Calculated properties

Crystal & Symmetry & Method & Result \\
\hline
Cu2Y2Mg & P4/mbm, #127 & r2SCAN-L & density of states N(E) averaged over approximately EF ± 0.2 eV 1.049 states/eV per atom \\
Sn2AlFe3 & P6/mmm, #191 & WC & density of states N(E) averaged over approximately EF ± 0.2 eV 0.542 states/eV per atom; spin polarization P close to the Fermi level -51.96 %; highest spin moment of any atom 1.714 μ_B; orbital moment of the most magnetic element 0.080 μ_B \\